First-principles data

When VFeRh2 (I4/mmm) is calculated with r2SCAN, the energy above hull is 21 meV/atom, the cohesive energy is 5.38 eV/atom, the states at Fermi level is 0.82 per eV per atom, the unenhanced Sommerfeld coefficient is 7.76 mJ/(mol K²) and the density is 9.78 g/cm³.